Crystal & Space group & Functional & Remark & Result \\
\hline
Ag2Nb & P6/mmm, #191 & PET-MAD-S 1.6 (machine-learned potential) & - & unit cell volume 52.10 Å³; number of formula units Z 1; volume per atom 17.37 Å³ \\
GeSi3Ti4Zr4 & I4mm, #107 & r²SCAN+D3(BJ) & - & unit cell volume (24 atoms) 418.7 Å³ \\
Ba3ZnP2Se & P4/mmm & MACE-MPA-0 (machine-learned potential) & - & unit cell volume (7 atoms) 245.0 Å³ \\
CrB-type SiY & - & rMS-RPBEl & - & unit cell volume 174.9 Å³; number of atoms in the cell 8; volume per atom 21.86 Å³ \\
NiO4V & C2/c, #15 & DFT-r2SCAN & - & unit cell volume (24 atoms) 265.0 Å³ \\
O4VZn2 & Imma, #74 & r²SCAN+rVV10 & - & unit cell volume 292.6 Å³; number of atoms in the cell 28 \\
OsRh8Ru & P2/m, #10 & SevenNet-0 (machine-learned potential) & - & unit cell volume (10 atoms) 143.0 Å³; volume per atom 14.30 Å³ \\
GeSc2Te & R3m, #160 & DFT (LDA) & - & unit cell volume (hexagonal axes) 262.9 Å³; number of atoms in the cell 12 \\
CCdN2 & R-3m, #166 & DFT-r2SCAN & - & unit cell volume (hexagonal axes) 158.3 Å³; number of formula units Z 3 \\
BaMo2O7 & I4/mmm, #139 & r²SCAN+rVV10 & - & unit cell volume 254.6 Å³; number of formula units Z 2; volume per atom 12.73 Å³ \\
RuPd2Pt6 & Immm & vdW-DF2 & doubtful: the cells may be in different spin or electronic states, so their differences needn't come from the stated change & unit cell volume 307.8 Å³; number of atoms in the cell 18 \\
LaAsO4 & I41/a & DFT-r2SCAN & - & unit cell volume 319.9 Å³; number of atoms in the cell 24; volume per atom 13.33 Å³ \\
AuC2HgZr4 & P-6m2, #187 & MS-B86bl & - & unit cell volume (Z = 1) 139.4 Å³ \\
Co3GeMn2 & P-3m1, #164 & DFT-r2SCAN & - & unit cell volume (12 atoms) 137.8 Å³; volume per atom 11.48 Å³ \\
NaNiF5 & P212121 & DFT-r2SCAN & - & unit cell volume (28 atoms) 321.7 Å³ \\
Cs2K4Ni2O5 & P42/mnm, #136 & PBE+U & - & unit cell volume 558.7 Å³; number of atoms in the cell 26 \\